First-principles data

Task: estimate the vdW-DF2 result for Mn3Ge (P63/mmc, No. 194).
Answer: magnetic moment 4.76 μB/formula unit

Task: estimate the HSE06+D3 result for stannite-type SnCdCu2Te4.
Answer: net moment 0.00 μB/formula unit

Q: What does r2SCAN meta-GGA give for Pt3Pd3Na2GeSi3 (Pm, No. 6)?
A: The total magnetic moment is 0.00 μB per formula unit.

Q: What does r2SCAN meta-GGA give for PtPdOs2Zr2Hf2Sb4 (R3m, No. 160)?
A: The magnetic moment is 0.00 μB/formula unit.

Q: What does r2SCAN meta-GGA give for Ti10GeSi5 (I422)?
A: The total magnetic moment is 0.00 μB per formula unit.

Task: estimate the HISS result for PtMn (P4/mmm).
Answer: total magnetic moment per formula unit 0.00 μB

Q: What does r2SCAN+U give for Mg32PtV7O40 (P2/m) (remark: the magnetic order is undecided)?
A: The total magnetic moment is 3.00 μB/formula unit.

Q: What does TASK give for CeScSb (I4/mmm)?
A: The magnetic moment is 3.08 μB/formula unit.

Q: What does r2SCAN meta-GGA give for Ba2SrGe2 (P4/mbm)?
A: The magnetic moment per formula unit is 0.00 μB.

Task: estimate the r2SCAN+rVV10 result for SnPb3 (P63/mmc, No. 194).
Answer: magnetic moment 0.00 μB/formula unit

Task: estimate the DFT (PBE) result for FeB3C (P21/c, No. 14).
Answer: net moment per formula unit 0.00 μB

Q: What does r2SCAN meta-GGA give for Bi2CaSe4 (Imma, No. 74)?
A: The total magnetic moment per formula unit is 0.00 μB.